Computed values

Compound; Space group; Functional; Result
Tl4PbSe3 (thallium lead selenide); I4/mcm; r2SCAN+rVV10; "shear modulus 18 GPa; Young's modulus 48 GPa"
AuRhF6 (gold rhodium fluoride); R-3; DFT-r2SCAN; "gap slope with pressure 22.9 meV/GPa; calculated gap slope with log volume -1.02 eV; calculated least direct gap slope with log volume -1.02 eV; log moment slope with log volume 0.02; hydrostatic bulk modulus 44.7 GPa"